DFT results

Q: What does r²SCAN+rVV10 with HSE06 band edges give for a Pd2Si(0001) (P-62m) contact to CaSc2O4(100) (Pnma) (remark: this method failed a lab check: a barrier's change between two metals on one substrate)?
A: The electron barrier is 2.38 eV and the hole barrier is 2.81 eV.

Task: estimate the r²SCAN+U+rVV10 result for monoclinic Tl2CoCl4 (P21/m, no. 11).
Answer: electron effective mass 15.00 m_e